Simulation summary

compound; space group; case; method; result
Mg2Cd3SSe4; Imm2; -; PBEsol; "speed of sound (shear waves, polycrystal) 1.843 km/s; elastic Debye temperature θ_D 207.0 K"
beta-tantalum oxynitride; P2_1/c, no. 14; for T = 600 K; r2SCAN; "third- to second-order force ratio F_3/F_2 in percent at classical thermal displacements 15; percentage contribution of four-phonon processes to the scattering of heat-carrying phonons 5; coherence contribution to lattice thermal conductivity in percent 5"
monoclinic PuTl2Br2Cl4; C2/m, no. 12; -; r²SCAN+rVV10; net magnetization 0.17 T
orthorhombic BeBaCl4; Pnna, no. 52; -; r²SCAN+rVV10; formation energy -2.38 eV/atom